Simulation summary

We ran r²SCAN+rVV10 on HgZn2S3 (#36) and found that its unit cell volume (Z = 4) is 508.3 Å³.
We ran HSE06 on CaB2SnO6 (#167) and found that its unit cell volume (hexagonal axes, Z = 6) is 667.4 Å³.
When Sc2InGaB2N6 (#5) is calculated with PET-MAD-S 1.6+D3(BJ) (machine-learned potential), the unit cell volume is 525.5 Å³ and the number of formula units Z is 4.
We ran LDA on Zn2Hg2Se2STe (Pm) and found that its unit cell volume is 202.0 Å³ and its number of atoms in the cell is 8.
We ran PET-OMat-S (machine-learned potential) on Hg3Sb2 (#224) and found that its unit cell volume (10 atoms) is 325.9 Å³.
We ran r²SCAN on RhCdH3 (#221) and found that its unit cell volume (Z = 1) is 44.30 Å³.
We ran LDA on Cr3Fe (#223) (remark: doubtful) and found that its unit cell volume (Z = 2) is 84.42 Å³.
We ran r²SCAN on Ga3Al2Bi3Sb2 (#5) and found that its unit cell volume (Z = 2) is 617.2 Å³.
When Na7O2Cl3 (#139) is calculated with r²SCAN, the unit cell volume is 451.0 Å³ and the number of formula units Z is 2.
When Ba2PbI6 (P-62m) is calculated with HSE06+D3, the unit cell volume (Z = 1) is 335.6 Å³.
When Ta5Ga2C3 (#166) is calculated with r²SCAN, the unit cell volume (hexagonal axes) is 405.9 Å³ and the number of formula units Z is 3.
We ran r²SCAN on Mn2Ir (#227) (remark: doubtful) and found that its unit cell volume (Z = 8) is 286.4 Å³.